DFT results

| Formula | Space group | System | Functional | Remark | Result |
|---|---|---|---|---|---|
| half-Heusler ScNiSb | - | - | r²SCAN | - | binding energy Eb of the Frohlich hole polaron 5 meV; Fröhlich binding energy for electrons 8 meV |
| LiNi2P2 | I4/mmm | - | r²SCAN | - | real part of the relative permittivity at 633 nm -5.8; ε2 at 633 nm 9.7 |
| triiron tetrasulfide (Fe3S4) | P-1 | - | r²SCAN | - | ħω_p 1.29 eV; square root of the mean-square Fermi velocity 1.92 ×10⁵ m/s; resistivity–mean free path product (ρλ) 65.0 ×10⁻¹⁶ Ω m²; lowest plasma frequency ωp 0.74 eV; largest intraband plasma frequency 1.83 eV; ρ × λ (best axis) 40.4 ×10⁻¹⁶ Ω m² |
| CdZn3W4O16 | P2 | biaxially strained by -1% in the (100) plane | GGA-PBEsol | without LO-TO splitting | highest phonon wavenumber at q = 0 (without LO–TO splitting) 883 cm⁻¹ |
| CaCu2O4 | Pmna | - | HSE | - | computed band gap 2.5 eV |
| AlSr electrode on HfO2 | - | - | r2SCAN with HSE06 band edges | a learned potential made the glass; doubtful | hole injection barrier 4.57 eV |
| Ti3Pd2 | P4/mmm | - | r²SCAN | - | spontaneous magnetization 0.076 T; spin polarization P at the Fermi energy -2 % |
| zinc-blende ZnTe(110)/tetragonal AlGaAs2(001) [zincblende (100)] interface | - | - | r2SCAN+rVV10 with HSE06 band edges | - | VBO (ZnTe − AlGaAs2) -0.17 eV; CBO (ZnTe − AlGaAs2) 0.11 eV |